First-principles data

At the r2SCAN level, BaVSe4 [P-1] shows an E_form of -1.21 eV atom⁻¹.
According to r2SCAN, the platinum gold arsenide Pt3AuAs8 [R-3, no. 148] has a density of states at the Fermi energy including spin-orbit interaction of 0.33 per eV per atom.
At the r2SCAN level, the Ta-Nb-Al compound Ta2Nb5Al [I4/mmm, no. 139] shows a Ta 5d projected DOS at the Fermi level (states/eV per Ta atom) of 1.00, a Nb 4d projected DOS at the Fermi level (states/eV per Nb atom) of 1.17 and an Al 3p projected DOS at the Fermi level (states/eV per Al atom) of 0.38.
At the r2SCAN level, the (100) facet of barium hafnium titanium oxide Ba2HfTiO6 [P4mm, no. 99] shows a specific surface energy of 1.38 J/m².
According to r2SCAN+U+rVV10, KSrCrBr6 [P-31c] has an E_form of -1.64 eV atom⁻¹.
According to SCAN+rVV10, substitutional Ta on the Cu site (site 2 of 2) in Cu2ZnGeTe4 [I-4, no. 82] (1 of 8 replaced) (remark: doubtful: the moment doesn't fit the electron count, so bands are partly filled on this k-mesh) has a net spin magnetic moment per cell of 0.700 Bohr magnetons and a maximum spin magnetic moment on a single atom of 0.485 Bohr magnetons.
According to r2SCAN+U, the magnesium manganese fluoride Mg2MnF6 [P-31m, no. 162] has an E_above_hull of 23 meV/atom and a mass per unit volume of 3.49 g cm⁻³.
According to r2SCAN, the gallium titanium vanadium selenide GaTi3VSe8 [R3m, no. 160] has a magnetic moment of 0.15 μB/atom.
At the r2SCAN level, CaMnOS [Pnma, no. 62] shows an electron effective mass along [010] of 1.2 m_e, an electron effective mass along a of 1.5 m_e and an effective electron mass in the c direction of 2.1 m_e.
At the r2SCAN level, NiB8 [Pm] shows a computed band gap of 0.00 eV.
At the r2SCAN+U+rVV10 level, RbVBr3 [P63/mmc] shows an E_form of -1.56 eV atom⁻¹.
At the PBEsol level, KAgTlAlS4 [I-4, no. 82] shows a computed direct band gap of 1.416 eV.
At the r2SCAN level, the Ba-La-Ir compound BaLa8Ir4 [C2/m, no. 12] shows a bulk modulus B of 32 GPa.
At the r2SCAN level, the calcium platinum germanide Ca5Pt2Ge [I4/mcm, no. 140] shows a computed band gap of 0.00 eV.
According to r2SCAN+rVV10, Pd4AuIn [C2/m] has an elastic shear modulus of 49 GPa and a modulus of elasticity of 134 GPa.
At the r2SCAN+rVV10 level, the mercury neptunium oxide Hg2NpO4 [P-1, no. 2] (calculated at 300 K) shows a cubic-to-harmonic force ratio in percent at classical thermal displacements of 16, a four-phonon percentage of the total scattering rate of heat-carrying phonons of 20 and a wave-like tunneling share of κ_L in percent of 7.